DFT results

[r2SCAN] Ca₄PdIn (space group C2/c, no. 15): imaginary dielectric function ε2 (interband only) at 3 eV = 3.0, imaginary dielectric function ε2 (interband only) at 5 eV = 3.7
[r2SCAN] (100) Hg₂P₃Cl surface (space group C2/c, no. 15), outermost layer Hg, subsurface P: surface relaxation Δz of the outer Hg atoms (relative to the slab center, outward positive) = -0.87 angstrom
[HSE06 + SOC] Si/Ge interface, coherently strained to (001)-oriented Si₀.₂₅Ge₀.₇₅: conduction band offset Ec(second layer) − Ec(first layer) = 0.727 eV, valence band offset Ev(first layer) − Ev(second layer) = -0.651 eV, theoretical band gap of the first layer = 0.627 eV, theoretical band gap of the second layer = 0.704 eV; vs lab value: the interface of Ge with Si: valence band offset = 0.17 eV (in size, strained Si on Ge(001), calculated deformation potentials used, core-level photoemission); the interface of Si with Ge: conduction band offset = 0.23 eV (in size, 298 K, n-Ge on p-Si heterojunction, capacitance-voltage)
[r2SCAN] Zr₆CuAg (space group I4/mmm, no. 139): average partial charge on zirconium by Bader partitioning = 0.40 e, average partial charge on copper by Bader partitioning = -1.11 e, average partial charge on silver by Bader partitioning = -1.30 e